{"compound": "Hg2In3", "space_group": "I-43d", "method": "r2SCAN, for the best-conducting or the mean polarisation", "lowest plasmon resonance energy (max-conductivity or avg. polarization) [eV]": 9.94}
{"compound": "NiPtSi2", "space_group": "P21/m", "system": "at 600 K", "method": "r²SCAN", "remark": "metallic, and in good metals electrons carry most of the heat; by r2SCAN, their part is 34 W/(m K) at 300 K; the lattice part leaves out scattering by electrons, so may be too high", "κ_L [W/m·K]": 2.7, "isotope-pure lattice thermal conductivity (LTC) [W/m·K]": 2.7, "lattice contribution to the thermal conductivity with 100 nm grains [W/m·K]": 2.0, "lattice thermal diffusivity α_L [mm²/s]": 0.91, "isochoric heat capacity per unit volume [MJ/(m³ K)]": 2.97, "heat-capacity-weighted mean anharmonic linewidth relative to frequency (%)": 3.8}
{"compound": "Y2FeCoGe2C", "space_group": "Cm", "method": "r²SCAN", "cell volume per atom [Å³ per atom]": 16}
{"compound": "Hg0.6875Cd0.3125Te/Hg0.125Cd0.875Te on CdTe(001)", "method": "HSE06 with spin–orbit coupling", "CBM of the second layer relative to the first layer [eV]": 0.639, "VBM of the first layer relative to the second layer [eV]": 0.269, "calculated band gap of the first layer [eV]": 0.105, "calculated band gap of the second layer [eV]": 1.01}
{"compound": "cubic BaZrO3(100)/cubic SrTe(100)", "method": "r2SCAN+rVV10", "work of separation W_sep [J m⁻²]": 0.63, "shortest distance across the interface [angstrom]": 2.65, "interface dipole [eV]": -0.96}
{"compound": "BaAu2Al3", "space_group": "C2/m", "method": "r²SCAN", "number of electrons in occupied 5p states per Ba atom": 6.0, "centre of gravity of the occupied Ba 5p states with respect to the Fermi energy [eV]": -13.53, "number of electrons in occupied 5d states per Au atom": 9.6, "centre of gravity of the occupied Au 5d states with respect to the Fermi energy [eV]": -5.47, "number of electrons in occupied 3p states per Al atom": 2.4, "centre of gravity of the occupied Al 3p states with respect to the Fermi energy [eV]": -3.35}
{"compound": "ζ-Fe2N-type W2C", "method": "r²SCAN", "L*": 77, "CIELAB a* (+ red, − green)": 5, "color parameter b*": -1, "CIELAB chroma C*": 5}
{"compound": "Mg2Pd3Ag2", "space_group": "R-3m", "method": "r²SCAN", "interband contribution to ε_2 at 3 eV": 7.5, "interband contribution to ε_2 at 5 eV": 3.4}
{"compound": "huntite-type DyAl3(BO3)4", "method": "r²SCAN", "remark": "signs depend on the cell's orientation", "piezoelectric coefficient d11 [pC/N]": 5.7, "piezoelectric coefficient d14 [pC/N]": -8.4}
{"compound": "C12H24INaO6 (01-12)", "space_group": "R-3", "system": "terminated by 2 H (out of H3C) over H (out of H2C2O), C, C (out of HC), H and NaO2I, from the bulk band edges", "method": "r2SCAN+rVV10", "surface ionization energy [eV]": 4.9}
{"compound": "Cd5SSe3Te", "space_group": "R3m", "system": "-2.4% uniaxial strain along [11-20]", "method": "LDA", "calculated energy gap [eV]": 0.0}
{"compound": "Pd4Au3Sn2", "space_group": "C2/m", "method": "r²SCAN", "number of electrons in occupied 5p states per Sn atom": 2.7, "centre of gravity of the occupied Sn 5p states with respect to the Fermi energy [eV]": -4.29}
{"compound": "SrYCuTeS2", "space_group": "Cmcm", "system": "valence-band holes", "method": "r2SCAN with spin–orbit coupling", "remark": "The undoped crystal's own electrons and holes change the coefficient by 10 μV/K or more up to 10¹⁸ per cm³ at 900 K, and the second set's often at heavier doping and lower temperature too. Those values hang on the gap, and on giving electrons and holes the same relaxation time. r2SCAN usually makes a gap too narrow. HSE06 gives these bands a gap of 1.42 eV", "Seebeck coefficient (1e+18 cm⁻³ doping, 900 K) [μV K⁻¹]": 523, "Seebeck coefficient (1e+19 cm⁻³ doping, 900 K) [μV K⁻¹]": 432, "Seebeck coefficient (1e+20 cm⁻³ doping, 900 K) [μV K⁻¹]": 236, "Seebeck coefficient (1e+21 cm⁻³ doping, 900 K) [μV K⁻¹]": 72}
{"compound": "KAu(SO4)2", "space_group": "P-1", "method": "HSE06", "calculated energy gap [eV]": 3.4}
{"compound": "a-Al–Si–O (25 at.% Al, 12.5 at.% Si and 62.5 at.% O)", "system": "interstitial F (F_i)", "method": "HSE06", "remark": "this method missed its lab check; a learned potential made the glass; HSE06 spreads holes too much in silica; only 2 of 6 sites gave a value", "trap level σ over sites (vertical transition 0 → -1, energies from E_v) [eV]": 0.04}
{"compound": "Bi3B5O12", "space_group": "Pnma", "method": "HSE06+D3", "net magnetization [Bohr magnetons per atom]": 0.0}
{"compound": "Sb2Se", "space_group": "P21/m", "method": "HSE06", "calculated band-gap energy (incl. SOC) [eV]": 0.00}
{"compound": "ZrS2Br2", "space_group": "C2/m", "method": "PBE0-1/3", "calculated energy gap [eV]": 3.7}
{"compound": "NbSe2H", "space_group": "R3m", "method": "r2SCAN+D3(BJ)", "density ρ [g/cc]": 6.228, "average nearest-neighbour interatomic distance [angstrom]": 2.305, "cell parameter a [angstrom]": 3.418, "c lattice constant [angstrom]": 19.91, "Se–neighbour distance averaged over the 6 closest atoms [angstrom]": 2.639}
{"compound": "amorphous Ge44Se44Te12", "method": "r2SCAN+rVV10", "remark": "a learned potential made the glass", "electronic dielectric constant": 10.9, "static dielectric constant κ": 19.5}
{"compound": "HfZrAgH3", "space_group": "P4/nmm", "system": "(001) surface", "method": "r²SCAN", "work function φ [eV]": 4.0}
{"compound": "Y6Au2Se3S", "space_group": "C2/m", "method": "r²SCAN", "EFG V_zz (S) [×10²¹ V/m²]": 0.49, "η of the EFG at S": 0.06, "S quadrupolar coupling constant C_Q (absolute value) [MHz]": 0.819, "highest ν_NQR(S) [MHz]": 0.410}
{"compound": "UAsP (001)", "space_group": "P4/nmm", "system": "terminated by half a layer of As over U", "method": "r²SCAN", "outward displacement of the outermost As atoms relative to the slab centre [angstrom]": -0.76}
{"compound": "GaPaMoO6", "space_group": "P42nm", "method": "r²SCAN", "ΔE_hull [meV/atom]": 159, "atomisation energy per atom [eV/atom]": 6.16, "density ρ [g/cc]": 7.51, "formation energy per atom including spin-orbit coupling [eV/atom]": -2.631}
{"compound": "HfTi2Zn", "space_group": "P4/mmm", "method": "r²SCAN", "electronic DOS in a window of about ±0.2 eV centered on the Fermi energy [states/eV per atom]": 1.044, "average Fermi velocity [10⁵ m/s]": 2.497, "direction-averaged Drude plasma frequency [eV]": 3.777, "in-plane Drude plasma frequency [eV]": 4.216, "unscreened plasma frequency along c [eV]": 2.695, "ρ_0λ averaged over transport directions [10⁻¹⁶ Ω m²]": 10.88}
{"compound": "BaCo(CO3)2", "space_group": "P-1", "method": "r2SCAN+U", "net magnetization [Bohr magnetons per atom]": 0.0}
{"compound": "P-62m Pd2Si(10-10) on Pnma TcP3(100)", "method": "r2SCAN+rVV10", "shortest distance across the interface [angstrom]": 2.28, "interface dipole [eV]": -0.11}
{"compound": "BaSrPdZn", "space_group": "R3m", "method": "PET-OMat-S (machine-learned potential)", "lowest optical phonon frequency at Γ (imaginary shown as negative) [cm^-1]": 58.29}
{"compound": "YLuNb2O8", "space_group": "P2", "system": "neutral Nb vacancy defect (Vac_Nb) (site 2 of 2), 24-atom host supercell", "method": "WC", "total magnetic moment per cell [Bohr magnetons]": 5, "largest atomic spin magnetic moment [Bohr magnetons]": 1.117}
{"compound": "Ba2Au6InAl", "space_group": "C2/m", "method": "r²SCAN", "number of electrons in occupied 5p states per In atom": 2.7, "centre of gravity of the occupied In 5p states with respect to the Fermi energy [eV]": -3.00, "number of electrons in occupied 3p states per Al atom": 2.7, "centre of gravity of the occupied Al 3p states with respect to the Fermi energy [eV]": -3.45}
{"compound": "BaSrCuO3", "space_group": "C2/m", "method": "r²SCAN", "m_h* along b [m0]": 0.26, "effective hole mass along a direction tilted 16° from the normal to the b–c plane [m0]": 17}
{"compound": "Cs2TlPaS4", "space_group": "P2/m", "method": "r2SCAN+rVV10", "cell volume per atom [Å³ per atom]": 32}